Calculated properties

## CsCuAsO4 (C2/m)
r2SCAN+U results
number of electrons in occupied 5p states per Cs atom: 6.0
occupied Cs 5p band center relative to the valence band maximum: -6.26 eV
number of electrons in occupied 3d states per Cu atom: 9.2
occupied Cu 3d band center relative to the valence band maximum: -3.29 eV
number of electrons in occupied 4s states per As atom: 0.5
occupied As 4s band center relative to the valence band maximum: -8.44 eV